{"compound": "Y₆MgZn₅", "space_group": "Immm", "method": "r2SCAN", "mean interband ε2 from 800 to 2500 nm": 17}